First-principles data

formula & space group & functional & result \\
\hline
LiYAsH & P4/nmm & DFT-r2SCAN & energy offset between the first and second valence bands 0.00 eV \\
K$_{2}$Zn(H$_{2}$P$_{2}$O$_{7}$)$_{2}$·2H$_{2}$O & P$\bar{1}$, No. 2 & DFT-r2SCAN & electron effective mass 0.52 mₑ \\